Formula & Symmetry & Theory & Result \\
\hline
TaW$_2$Nb & F-43m & LAK & cell volume 277.9 Å³; number of atoms in the cell 16 \\
zinc-blende AlAs & F-43m & LAK & cell volume V 188.3 Å³; number of atoms in the cell 8; volume per atom 23.54 Å³ \\